CaZn2Al3 (P6/mmm, #191) / DFT (r2SCAN) / energy above hull (E_hull) 63 meV atom⁻¹ / E_coh per atom 2.85 eV/atom / N(E_F) 0.43 per eV per atom / band-structure Sommerfeld coefficient γ_band 6.06 mJ/(mol K²) / ρ 3.75 g/cc